Calculations on KCaCrBr6 in P-31c with HSE06 yield a largest unsigned sphere-projected magnetic moment among chromium sites of 2.94 μB.
With HSE06, we obtain for CsFeInF6 in C2 a largest unsigned sphere-projected magnetic moment among iron sites of 3.51 μB.